HfNi12Zn2Ga (P4/mmm)
functional: r2SCAN meta-GGA
convex hull distance ΔE_hull: 16 meV per atom
cohesive energy per atom: 4.49 eV/atom
total DOS at the Fermi energy: 0.56 per eV per atom
bare Sommerfeld coefficient: 21.1 mJ/(mol K²)
crystal density: 9.83 g/cm3
formation enthalpy with spin-orbit coupling: -0.243 eV/atom

La2RhIrAl4 (Amm2)
functional: r2SCAN meta-GGA
convex hull distance ΔE_hull: 1 meV per atom
cohesive energy per atom: 5.20 eV/atom
total DOS at the Fermi energy: 0.63 per eV per atom
bare Sommerfeld coefficient: 11.84 mJ/(mol K²)
crystal density: 6.79 g/cm3
formation enthalpy with spin-orbit coupling: -0.852 eV/atom

TiAl2 (P6_222)
functional: PBEsol+DMFT
electronic heat capacity coefficient: 10.497 mJ/(mol K²)

Ti3RuZn4 (P4/mmm)
functional: PBEsol+DMFT
electronic heat capacity coefficient: 24.560 mJ/(mol K²)

Pt2CuAl (I4/mmm)
functional: r2SCAN meta-GGA
convex hull distance ΔE_hull: 0.0 meV per atom
cohesive energy per atom: 5.47 eV/atom
total DOS at the Fermi energy: 0.23 per eV per atom
bare Sommerfeld coefficient: 2.16 mJ/(mol K²)
crystal density: 14.5 g/cm3
formation enthalpy with spin-orbit coupling: -0.729 eV/atom

Ba2Mn2As2O (C2/m)
functional: r2SCAN meta-GGA
vibrational entropy at 50 K: 31.5 J/(mol K)
vibrational entropy at 100 K: 93.1 J/(mol K)
vibrational entropy at 200 K: 188.3 J/(mol K)
vibrational entropy at 298 K: 252.0 J/(mol K)
vibrational entropy at 600 K: 369.6 J/(mol K)
vibrational entropy at 1000 K: 457.8 J/(mol K)

Mg2Ag3 (C2/m)
functional: r2SCAN meta-GGA
convex hull distance ΔE_hull: 22 meV per atom
cohesive energy per atom: 2.56 eV/atom
total DOS at the Fermi energy: 0.26 per eV per atom
bare Sommerfeld coefficient: 3.10 mJ/(mol K²)
crystal density: 6.94 g/cm3

TiRh4Zn2Al (P4/mmm)
functional: PBEsol+DMFT
electronic heat capacity coefficient: 4.712 mJ/(mol K²)

amorphous Zr84Hf10La6 oxynitride with 8% N
functional: r2SCAN+rVV10
remark: a learned potential made the glass
vibrational entropy at room temperature: 2.33 k_B per atom
zero-point vibrational energy: 67.2 meV per atom

Mg2TiIr5B2 (P4/mbm)
functional: r2SCAN meta-GGA
convex hull distance ΔE_hull: 8 meV per atom
cohesive energy per atom: 6.27 eV/atom
total DOS at the Fermi energy: 0.21 per eV per atom
bare Sommerfeld coefficient: 4.9 mJ/(mol K²)
crystal density: 13.59 g/cm3
formation enthalpy with spin-orbit coupling: -0.639 eV/atom

BaIrNiGa (R3m)
functional: PBEsol+DMFT
electronic heat capacity coefficient: 9.936 mJ/(mol K²)

Ba2BiAlO6 (Fm-3m)
functional: r2SCAN meta-GGA
heat capacity at 50 K and constant volume: 36 J/(mol K)
heat capacity at 100 K and constant volume: 99 J/(mol K)
heat capacity at 200 K and constant volume: 175 J/(mol K)
heat capacity at 298 K and constant volume: 208 J/(mol K)
heat capacity at 600 K and constant volume: 237 J/(mol K)
heat capacity at 1000 K and constant volume: 245 J/(mol K)

Ca6P2NS (P21/c)
functional: r2SCAN meta-GGA
convex hull distance ΔE_hull: 91 meV per atom
cohesive energy per atom: 4.06 eV/atom
total DOS at the Fermi energy: 0.16 per eV per atom
bare Sommerfeld coefficient: 3.7 mJ/(mol K²)
crystal density: 2.46 g/cm3

Sr2GaBiP (P21/m)
functional: r2SCAN+rVV10
convex hull distance ΔE_hull: 78 meV per atom
cohesive energy per atom: 3.52 eV/atom
total DOS at the Fermi energy: 0.41 per eV per atom
bare Sommerfeld coefficient: 4.85 mJ/(mol K²)
crystal density: 5.21 g/cm3
formation enthalpy with spin-orbit coupling: -0.905 eV/atom

HfFe6P4 (P-6m2)
functional: r2SCAN meta-GGA
convex hull distance ΔE_hull: 40 meV per atom
cohesive energy per atom: 4.86 eV/atom
total DOS at the Fermi energy: 0.18 per eV per atom
bare Sommerfeld coefficient: 4.8 mJ/(mol K²)
crystal density: 8.15 g/cm3
formation enthalpy with spin-orbit coupling: -0.510 eV/atom

CsCl-type CeTe
functional: r2SCAN+rVV10
convex hull distance ΔE_hull: 94 meV per atom
cohesive energy per atom: 5.02 eV/atom
total DOS at the Fermi energy: 0.70 per eV per atom
bare Sommerfeld coefficient: 3.30 mJ/(mol K²)
crystal density: 7.53 g/cm3
formation enthalpy with spin-orbit coupling: -1.578 eV/atom
expt.: CeTe (Fm-3m): formation enthalpy = -72 kcal/mol (298 K)